Simulation summary

* amorphous Si58B42 oxynitride with 47% N: r2SCAN+rVV10 (remark: a learned potential made the glass) longitudinal sound velocity 7.49 km s⁻¹, transverse sound velocity vt 4.29 km s⁻¹